Simulation summary

Formula, Space group, Functional, Electronic mean free path λ at T = 300 K weighted by contribution to the current [nm], Magnitude of the current spin polarization [%]
GdZnSn2, No. 129, DFT (PBEsol), 5.8, 0.0